crystal & symmetry & method & result \\
\hline
Pd$_2$NiSn & P4/mmm & GAM & unit cell volume 62.73 Å³; number of atoms in the cell 4 \\
Pd5In2Cu & I4/mmm & SevenNet-0 (machine-learned potential) & unit cell volume 259.2 Å³; number of atoms in the cell 16 \\
LaRu$_2$Ge$_2$ & I4/mmm & r2SCAN & cell volume V (10 atoms) 188.2 Å³ \\
WZnAl2 & I-4m2 & r2SCAN & unit cell volume (Z = 2) 116.3 Å³; volume per atom 14.53 Å³ \\
SrSn4Te5 & I4/m & r2SCAN+rVV10 & cell volume V 660.2 Å³; number of atoms in the cell 20 \\
Co6Mg3AlSi2 & Immm & r2SCAN & volume of the unit cell 275.3 Å³; number of atoms in the cell 24; volume per atom 11.47 Å³ \\
strontium pyroantimonate (Sr$_2$Sb$_2$O$_7$) & P$\bar{1}$ & r2SCAN & unit cell volume 708.0 Å³; number of formula units Z 4 \\
orthorhombic La$_2$TiO$_5$ & - & HSE06+D3 & conventional cell volume 479.4 Å³; number of atoms in the cell 32; volume per atom 14.98 Å³ \\
yttrium chloride (YCl$_3$) & P$\bar{3}$1c & r2SCAN+rVV10 & unit cell volume (16 atoms) 478.2 Å³; volume per atom 29.89 Å³ \\
MgTaN$_2$ & I4$_1$/amd & SG4 & cell volume V 160.8 Å³; number of formula units Z 4 \\
RbYSn$_2$O$_6$ & I$\bar{4}$2m & PBEsol & volume of the conventional unit cell 260.8 Å³; number of formula units Z 2; volume per atom 13.04 Å³ \\
BiTi$_4$S$_8$ & F$\bar{4}$3m & r2SCAN & conventional cell volume 1122 Å³; number of formula units Z 4 \\